First-principles data

When HfSiC2 (P63mc) is calculated with r²SCAN, the unit cell volume is 105.0 Å³, the number of formula units Z is 2 and the volume per atom is 13.12 Å³. We ran PET-OMat-S (machine-learned potential) on Sr3PbH2 (Cmcm) and found that its unit cell volume (Z = 4) is 668.4 Å³. We ran r2SCAN+D3(BJ) on ordered Ta0.5Nb0.5S2 (R3m) and found that its unit cell volume (hexagonal axes) is 346.1 Å³ and its number of atoms in the cell is 18. We ran PBEsol on WAlO4 (Cmmm) and found that its unit cell volume (Z = 2) is 119.3 Å³. We ran r²SCAN on Cu3Mn4S8 (Cm) and found that its unit cell volume (Z = 2) is 531.6 Å³. We ran r²SCAN on CaYF5 (C2/c) and found that its unit cell volume is 353.6 Å³ and its number of formula units Z is 4. We ran r²SCAN on La2Rh3Ge5 (Ibam) and found that its unit cell volume is 754.4 Å³ and its number of atoms in the cell is 40. When Bi2HgSe2Cl4 (C2/m) is calculated with r²SCAN, the unit cell volume (Z = 2) is 529.6 Å³ and the volume per atom is 29.42 Å³. When Ba2SnTiO6 (Amm2) is calculated with LDA, the unit cell volume is 264.4 Å³ and the number of formula units Z is 2. We ran MACE-MPA-0 (machine-learned potential) on FeAg (P4/mmm) and found that its unit cell volume is 30.11 Å³ and its number of atoms in the cell is 2. We ran PBEsol on ZnCdGeSiO6 (R3) and found that its unit cell volume (hexagonal axes) is 306.7 Å³ and its number of formula units Z is 3. We ran r²SCAN on CaLi (Pm-3m) and found that its unit cell volume is 64.21 Å³ and its number of atoms in the cell is 2. When Cu3TaSe3S (R3m) is calculated with r2SCAN+D4, the unit cell volume (hexagonal axes) is 522.7 Å³ and the number of formula units Z is 3. When Sn2Pb3Si3 (P3m1) is calculated with PBE, the unit cell volume (8 atoms) is 256.8 Å³. When Sc2TeSe2 (R-3m) is calculated with r2SCAN+rVV10, the unit cell volume (hexagonal axes, 15 atoms) is 395.2 Å³ and the volume per atom is 26.35 Å³. When HgZn2F6 (Pmn21) is calculated with r²SCAN, the unit cell volume (Z = 2) is 232.7 Å³. We ran TM on La2PtGa (P4/mmm) and found that its unit cell volume (Z = 1) is 99.42 Å³ and its volume per atom is 24.86 Å³. We ran LDA on CuAl3As2Te2 (P-4m2) and found that its unit cell volume is 193.0 Å³, its number of atoms in the cell is 8 and its volume per atom is 24.13 Å³. When sodium iron double molybdate (C2/c) is calculated with r2SCAN+U, the unit cell volume (48 atoms) is 709.0 Å³ and the volume per atom is 14.77 Å³. We ran HSE06 on Mg3Al (Fm-3m) and found that its unit cell volume is 332.3 Å³ and its number of atoms in the cell is 16. We ran HSE06 on SnCdHg3S5 (R3m) and found that its unit cell volume (hexagonal axes, Z = 3) is 819.5 Å³. We ran PBEsol on ZnBeSeTe (P3m1) and found that its unit cell volume is 268.0 Å³, its number of formula units Z is 3 and its volume per atom is 22.33 Å³. We ran r²SCAN on HfGe (Fm-3m) and found that its unit cell volume (Z = 4) is 158.1 Å³ and its volume per atom is 19.77 Å³. We ran PBEsol on In2Ag12AlGa (I4/mmm) and found that its unit cell volume is 544.5 Å³ and its number of formula units Z is 2.